| crystal | space group | functional | result |
|---|---|---|---|
| monoclinic Sn₆SeS₅ | C2/m | r2SCAN+rVV10 | volume of the conventional unit cell (24 atoms) 589.0 Å³ |
| double perovskite La₂MgRhO₆ | - | r2SCAN | unit cell volume 246.0 Å³; number of formula units Z 2 |
| Hf3Sn | Pm-3m | HISS | volume of the unit cell 86.85 Å³; number of atoms in the cell 4; volume per atom 21.71 Å³ |
| Pd2CuSn4 | R-3m | r2SCAN | volume of the unit cell (hexagonal axes) 436.5 Å³; number of formula units Z 3 |
| orthorhombic PaRuB₄ | Cmmm | r2SCAN | unit cell volume 248.4 Å³; number of formula units Z 4 |
| rhombohedral Hg₃AlAsTe₃ | R3m | r2SCAN+rVV10 | unit cell volume (hexagonal axes, Z = 3) 755.0 Å³ |
| Mg3CrHf2N6 | C2/m | r2SCAN | cell volume V 254.2 Å³; number of atoms in the cell 24; volume per atom 10.59 Å³ |
| tetragonal MgCdBe₂Te₄ | I4̄2m | r2SCAN+rVV10 | conventional cell volume (16 atoms) 445.1 Å³ |
| La2Ir2Cu | C2/c | r2SCAN | unit cell volume (20 atoms) 430.6 Å³ |
| tetragonal KTlIn₂Te₄ | I422 | r2SCAN+rVV10 | unit cell volume 529.6 Å³; number of atoms in the cell 16 |
| monoclinic TaVS₅ | C2/m | PET-MAD-S 1.6 (machine-learned potential) | cell volume 774.9 Å³; number of atoms in the cell 28 |
| hexagonal SmRh₃ | P6₃/mmc | r2SCAN | unit cell volume (Z = 6) 418.3 Å³ |
| cubic Ag₃Pt | Pm3̄m | PET-OMAD-S (machine-learned potential) | unit cell volume 64.26 Å³; number of formula units Z 1; volume per atom 16.07 Å³ |
| tetragonal TaPdZn₂ | P4/mmm | rVV10 | volume of the unit cell (Z = 1) 62.48 Å³ |
| rhombohedral Ra₂LaBiO₆ | R3̄ | PET-MAD-S 1.6 (machine-learned potential) | volume of the conventional unit cell (hexagonal axes) 530.1 Å³; number of formula units Z 3 |
| monoclinic YCuSe₂ | C2/m | r2SCAN | volume of the unit cell 370.7 Å³; number of atoms in the cell 16 |